Gd2CuO4 (I4/mmm) by LDA+U (remark: other calculations of this phase find no net moment) → total spin moment per formula unit 13.99 μB
Fe3Co9Si4 (Pm-3m) by r²SCAN → M_tot per f.u. 21.01 μB
As2O2S (Pmn21) by r2SCAN+rVV10 → net moment per formula unit 0.00 μB
pyrochlore Y2Hf2O7 (Fd-3m) by r2SCAN+rVV10 → magnetic moment 0.00 μB per formula unit
Co8B3C (P422) by PBEsol+SOC (remark: another spin order may be lower) → net moment per formula unit 6.92 μB
AlVSe2S2 (Pm) by LDA → total spin moment per formula unit 0.11 μB
Ti4Nb2Mn (C2/m) by r²SCAN → total magnetic moment 0.00 μB per formula unit
LiSr2AuP2 (P-6m2) by r2SCAN+rVV10 → magnetic moment 0.00 μB/formula unit